Computed values

Task: estimate the HSE06 result for CsCuTe3 (space group C2/c).
Answer: magnetic moment 0.00 μB/formula unit

Task: estimate the r2SCAN+rVV10 result for Br9CdCs3Cu2 (space group P-3m1).
Answer: magnetic moment 0.00 μB/formula unit

Task: estimate the r²SCAN result for Be3FeOs2 (space group P6_3/mmc).
Answer: magnetic moment 0.00 μB/formula unit

Q: What does vdW-DF-cx give for LaFeIrSn2 (space group I-4m2) (remark: not the ground state)?
A: The magnetic moment is 2.32 μB/formula unit.

Task: estimate the HSEsol result for K3Tl3SnO8 (space group R-3m).
Answer: magnetic moment 0.00 μB/formula unit

Task: estimate the r²SCAN result for Y9In3N2 (space group P-3m1) (remark: the magnetic order is undecided).
Answer: magnetic moment 1.88 μB/formula unit

Q: What does r²SCAN give for BeHfIr (space group P-62m)?
A: The magnetic moment is 0.00 μB/formula unit.

Q: What does r2SCAN+rVV10 give for InNaS2 (space group P2)?
A: The magnetic moment is 0.00 μB/formula unit.